formula; space group; system; functional; result
CaSr3S4; P4/mmm; -; PET-OMAD-S (machine-learned potential); entropy at 298.15 K 265.68 J/(mol K)
NiPdCuAu; I-4m2, #119; -; DFT (r2SCAN); "energy above the convex hull 80 meV atom⁻¹; crystal binding energy relative to isolated atoms 4.04 eV per atom; N(E_F) 0.62 per eV per atom; γ_bare 5.84 mJ/(mol K²); ρ_calc 12.89 g/cm^3; formation energy with SOC -0.035 eV per atom"
marcasite-type RuAs2; Pnnm, #58; -; DFT (r2SCAN); "phonon entropy at 50 K 3.6 J/(mol K); phonon entropy at 100 K 19.8 J/(mol K); phonon entropy at 200 K 55.2 J/(mol K); phonon entropy at 298 K 81.3 J/(mol K); phonon entropy at 600 K 131.1 J/(mol K); phonon entropy at 1000 K 168.9 J/(mol K)"
Co2NiPd3; P3m1; -; PBEsol+DMFT; electronic specific heat coefficient 173.10 mJ/(mol K²)
Ti6BeSb2; P-62m; -; DFT (r2SCAN); "energy above the convex hull 0.0 meV atom⁻¹; crystal binding energy relative to isolated atoms 4.56 eV per atom; N(E_F) 0.59 per eV per atom; γ_bare 12.42 mJ/(mol K²); ρ_calc 5.77 g/cm^3; formation energy with SOC -0.453 eV per atom"
ScCo; Pm-3m; (110) surface, 8.7 Å film; PBEsol+DMFT; electronic specific heat coefficient 7.636 mJ/(mol K²)
Ti2Pd; Fmmm, #69; -; PBEsol+DMFT; electronic specific heat coefficient 5.094 mJ/(mol K²)
Ti6Ga2As(10-10) slab; P-62m, #189; thickness t = 12.1 Å; PBEsol+DMFT; electronic specific heat coefficient 32.112 mJ/(mol K²)